Calculations on rock-salt AgBr (Fm-3m) with r²SCAN+SOC (remark: The undoped crystal's own electrons and holes change the coefficient by 10 μV/K or more up to 10¹⁸ per cm³ at 900 K, and the second set's often at heavier doping and lower temperature too. Those values hang on the gap, and on giving electrons and holes the same relaxation time. r2SCAN usually makes a gap too narrow. HSE06 gives these bands a gap of 1.92 eV) yield an intrinsic σ/τ at 900 K of 0.0067 ×10¹⁸ per Ω m s.